First-principles data

- InZnCsBr6 (P312): PBEsol volume of the conventional unit cell (9 atoms) 327.1 Å³, volume per atom 36.35 Å³
- AlN: PBEsol volume of the conventional unit cell (Z = 2) 42.10 Å³
- Al2BiAs (I-42d): HSE06+D3 volume of the conventional unit cell (Z = 4) 414.2 Å³
- CaMgSeS (Amm2): r²SCAN volume of the conventional unit cell (16 atoms) 382.5 Å³